Simulation summary

EAM (force field) gives L10 CoPt a volume of the unit cell (2 atoms) of 25.76 Å³ and a volume per atom of 12.88 Å³.

GGA-PBEsol predicts that BaAg2GeS4 (I222) has a volume of the unit cell (16 atoms) of 365.7 Å³.